Computed values

- SrSi (space group Immm): r2SCAN bulk modulus 44.6 GPa
- ScMgIn (space group P63/mmc): r2SCAN bulk modulus 62.4 GPa
- BiRhSbO6 (space group P-31c): r2SCAN bulk modulus 118 GPa
- brannerite CdV2O6: r2SCAN bulk modulus 70.1 GPa